With DFT (r2SCAN), we obtain for YUS3 (Pnma) a total magnetic moment per atom of 0.00 μ_B/atom.
Calculations on LaZnGa2AlP4O (P3m1) with hybrid DFT (HSE06) yield a total magnetic moment per atom of 0.00 μ_B/atom.
Calculations on KNaPuF$_6$ (P-31c) with r2SCAN+U yield a total magnetic moment per atom of 0.44 μ_B/atom.
As measured, Sc3In (P63/mmc) has a saturation moment per atom of 0.045 μB (hexagonal). Calculations on hexagonal Sc3In (P63/mmc) with optB88-vdW yield a total magnetic moment per atom of 0.35 μ_B/atom.
With r2SCAN+rVV10, we obtain for AuGaTe$_2$ (I-42d) a total magnetic moment per atom of 0.00 μ_B/atom.
With DFT (r2SCAN), we obtain for Ni$_3$Ga$_2$Ge (P6/mmm) a total magnetic moment per atom of 0.00 μ_B/atom.
Calculations on Rb$_3$La$_2$PuS$_6$ (C2/m) with r2SCAN+rVV10 yield a total magnetic moment per atom of 0.42 μ_B/atom.
With r2SCAN+U, we obtain for BaZnVF$_7$ (P2$_1$/c) a total magnetic moment per atom of 0.20 μ_B/atom.